DFT-PBE predicts that TiVO4 [Imm2] has an electronic density of states near the Fermi level (within about 0.2 eV) of 0.466 states/eV per atom, a spin polarization near EF of 94.70 %, a highest spin moment of any atom of 0.978 μ_B and a relative total energy (I-4m2 phase taken as zero) of -0.83 meV/atom.

DFT-r2SCAN gives Zr6Rh2Cu [I4/mcm] a volumetric mass density of 7.75 g cm⁻³, an E_coh of 5.88 eV per atom and a DOS at EF of 1.05 per eV per atom.